Calculated properties

formula & space group & system & functional & result \\
\hline
Ga$_7$P$_4$Sb$_3$ & R3m & - & PET-OMAD-S (machine-learned potential) & softest optical mode frequency at q = 0 (negative if unstable) 29.31 1/cm; κ$_l$,avg (300 K) 11.79 W m-1 K-1; κ$_L$ perpendicular to c at room temperature 13.57 W m-1 K-1; κ$_L$,c(300 K) 8.237 W m-1 K-1; κ$_l$,avg (300 K, no isotope scattering) 12.02 W m-1 K-1 \\
MgHg$_5$S$_6$ & C222 & - & r²SCAN & softest optical mode frequency at q = 0 (negative if unstable) 18.71 1/cm \\
FeB (iron monoboride) & P$\bar{6}$m2 & +1.5% (11$\bar{2}$0) biaxial strain & HSE & softest optical mode frequency at q = 0 (negative if unstable) 538.2 1/cm \\
chalcopyrite copper indium sulfide & - & (100) biaxial strain, ε$_∥$ = -3%, ε$_⊥$ = 0 & GGA-PBEsol & softest optical mode frequency at q = 0 (negative if unstable) 61.34 1/cm \\
Na$_3$Br$_2$Cl & Cmcm & - & r²SCAN & softest optical mode frequency at q = 0 (negative if unstable) 76.83 1/cm; mean electronic dielectric constant ε$_∞$ 2.619; directionally averaged long-wavelength refractive index 1.618 \\
CaIrNiP$_2$ & I$\bar{4}$m2 & - & MACE-MPA-0 (machine-learned potential) & softest optical mode frequency at q = 0 (negative if unstable) 63.65 1/cm \\
BaPt$_3$ & R$\bar{3}$m & under uniaxial strain of -4.5% in the [11$\bar{2}$0] direction & HSE & softest optical mode frequency at q = 0 (negative if unstable) 28.21 1/cm \\
VCo$_3$S$_4$ & P$\bar{4}$3m & in the VCo$_3$Se$_4$ lattice & PET-OMat-S (machine-learned potential) & softest optical mode frequency at q = 0 (negative if unstable) 98.66 1/cm \\